When ordered ZrSe$_{0.75}$S$_{0.25}$ (space group C2) is calculated with DFT (PBEsol), the ΔH$_{mix}$ relative to ZrS (I41md) and ZrSe (I41md) is 15.77 meV atom⁻¹.